r²SCAN+U predicts that Pt3NiCaO8 [R-3m, no. 166] has a volume of the conventional unit cell (hexagonal axes, 39 atoms) of 536.2 Å³ and a volume per atom of 13.75 Å³.

MACE-MPA-0 (machine-learned potential) predicts that WTaC2 [R-3m, no. 166] has a unit-cell volume (hexagonal axes, 12 atoms) of 129.6 Å³.